At the LDA level, hexagonal Ni3Fe (space group P6_3/mmc, hexagonal) shows a unit cell volume of 81.81 Å³ and a number of formula units Z of 2.